First-principles data

[DFT-r2SCAN] Rh4Zn2SnSi (space group P4/mmm): average net Bader charge per Rh atom = -0.64 e, average net Bader charge per Zn atom = 0.53 e, average net Bader charge per Sn atom = 0.73 e, average net Bader charge per Si atom = 0.76 e
[DFT-r2SCAN] VRh2Ir8 (space group C2/m): average net Bader charge per V atom = 1.39 e, average net Bader charge per Rh atom = 0.09 e, average net Bader charge per Ir atom = -0.20 e
[DFT-r2SCAN] YAu6In2 (space group C2/m): average net Bader charge per Y atom = 1.81 e, average net Bader charge per Au atom = -0.57 e, average net Bader charge per In atom = 0.79 e
[DFT-r2SCAN] WIr2 (space group Cmcm): average net Bader charge per W atom = 1.13 e, average net Bader charge per Ir atom = -0.56 e
[DFT-r2SCAN] ZrCo4B4 (space group P42/n): average net Bader charge per Zr atom = 1.88 e, average net Bader charge per Co atom = -0.06 e, average net Bader charge per B atom = -0.41 e
[DFT-r2SCAN] Ti3NbIn2 (space group Cmmm): average net Bader charge per Ti atom = 0.91 e, average net Bader charge per Nb atom = -0.75 e, average net Bader charge per In atom = -0.99 e
[r²SCAN+rVV10] Na2HfSnTe4 (space group P2/m): average net Bader charge per Na atom = 0.85 e, average net Bader charge per Hf atom = 1.86 e, average net Bader charge per Sn atom = 0.77 e, average net Bader charge per Te atom = -1.08 e
[r²SCAN+rVV10] SbCl5 (space group P21/c): average net Bader charge per Sb atom = 2.32 e, average net Bader charge per Cl atom = -0.46 e
[r²SCAN+rVV10] BaSnAs2 (space group I-42d): average net Bader charge per Ba atom = 1.38 e, average net Bader charge per Sn atom = 0.76 e, average net Bader charge per As atom = -1.07 e
[DFT-r2SCAN] NiTa8C4S8 (space group R-3m): average net Bader charge per Ni atom = 0.83 e, average net Bader charge per Ta atom = 1.90 e, average net Bader charge per C atom = -2.05 e, average net Bader charge per S atom = -0.98 e
[DFT-r2SCAN] NaLi2ZnF6 (space group C2/c): average net Bader charge per Na atom = 0.90 e, average net Bader charge per Li atom = 0.91 e, average net Bader charge per Zn atom = 1.74 e, average net Bader charge per F atom = -0.74 e
[r²SCAN+U] AgCu2F5 (space group P21/m): average net Bader charge per Ag atom = 0.82 e, average net Bader charge per Cu atom = 1.42 e, average net Bader charge per F atom = -0.73 e